Task: estimate the r²SCAN result for IrNa2Br6 [#225].
Answer: cell volume V (36 atoms) 1039 Å³ and volume per atom 28.87 Å³

Task: estimate the r²SCAN result for Ga2RhSr6 [#189].
Answer: unit cell volume (9 atoms) 307.3 Å³

Task: estimate the r²SCAN result for La2LuThN4 [P2/m].
Answer: cell volume V (8 atoms) 135.0 Å³

Task: estimate the HSE06 result for Heusler ScCu2In [Fm-3m].
Answer: volume of the unit cell (16 atoms) 262.8 Å³

Task: estimate the SevenNet-l3i5 (machine-learned potential) result for Bi2AsS2 [#12].
Answer: unit cell volume 547.3 Å³, number of atoms in the cell 20 and volume per atom 27.36 Å³

Q: What does optB88-vdW give for WC-type TaC?
A: The volume of the unit cell (2 atoms) is 23.14 Å³.

Task: estimate the rigid-ion Morse (force field) result for delafossite AlCuO2 [#166].
Answer: unit-cell volume (hexagonal axes, 12 atoms) 118.1 Å³

Q: What does PET-OMat-S (machine-learned potential) give for scheelite-type MoBaO4?
A: The conventional cell volume (Z = 4) is 418.1 Å³ and the volume per atom is 17.42 Å³.

Q: What does SevenNet-0 (machine-learned potential) give for L12 PtCu3?
A: The unit cell volume is 51.42 Å³ and the number of formula units Z is 1.

Task: estimate the rev-vdW-DF2 result for D022 Al3Mo.
Answer: volume of the unit cell (Z = 2) 120.4 Å³

Task: estimate the r²SCAN result for Sc17B36Te [#166].
Answer: volume of the conventional unit cell (hexagonal axes, 162 atoms) 1641 Å³

Task: estimate the EAM (force field) result for Pd4CuAg [P-1].
Answer: cell volume 87.86 Å³ and number of formula units Z 1

Q: What does r²SCAN give for RuNiFeNb [#47]?
A: The unit cell volume (4 atoms) is 53.40 Å³.

Task: estimate the r²SCAN result for Ti2Te [#194].
Answer: volume of the conventional unit cell 121.1 Å³ and number of formula units Z 2

Task: estimate the LDA result for In6AlP7 [I-4m2].
Answer: conventional cell volume (28 atoms) 674.2 Å³

Q: What does HSE06 give for TiNb2C2 [Immm]?
A: The cell volume V is 127.1 Å³, the number of atoms in the cell is 10 and the volume per atom is 12.71 Å³.